Ag-Au-Zn compound Ag3Au4Zn4 [P-1, #2] / r2SCAN / energy of formation -0.15 eV/atom
Co-Ni-Ru-Al compound CoNi4Ru2Al4 [P3m1, #156] / AM05 (remark: doubtful: it includes the strain energy of another functional's geometry) / energy of formation -0.28 eV/atom
Mo4C3Si [Pmm2] / TPSS / energy of formation -0.01 eV/atom
Co-Ni-Pd-Cu compound CoNi2Pd2Cu3 [P4mm, #99] / PET-OMat-S (machine-learned potential) / energy of formation 0.02 eV/atom
Ga6SbIO14F2 [Imm2, #44] / optB86b-vdW / energy of formation -1.67 eV/atom
tetragonal PbTiO3 [P4mm] / r²SCANh / energy of formation -2.55 eV/atom; vs measured: formation enthalpy -1198.7 kJ/mol (macedonite, 298.15 K)
Zn5S3F4 [P-4m2, #115] / r²SCAN+rVV10 / energy of formation -1.75 eV/atom
Se5S [C2] / r²SCAN+rVV10 / energy of formation 0.02 eV/atom
Sn2HfSiO8 [Imm2, #44] / PBEsol / energy of formation -2.34 eV/atom
platinum tantalum sulfide Pt2TaS6 [C2/m, #12] / r²SCAN-L (remark: doubtful: it includes the strain energy of another functional's geometry) / energy of formation -0.59 eV/atom
zinc nitride Zn2N [R-3m, #166] / r2SCAN / energy of formation 0.08 eV/atom
potassium lithium titanium telluride K2Li2TiTe4 [C222, #21] / HSE06 / energy of formation -1.10 eV/atom